Computed values

Within PBEsol+DMFT, the hexagonal cobalt monosulfide (10$\bar{1}$0) surface (CoS) (11.4 Å film) is found to have an electronic heat capacity coefficient γ of 5.146 mJ/(mol K²).
Within PBEsol+DMFT, Cr$_{6}$O [P$\bar{3}$1m] is found to have an electronic heat capacity coefficient γ of 24.906 mJ/(mol K²).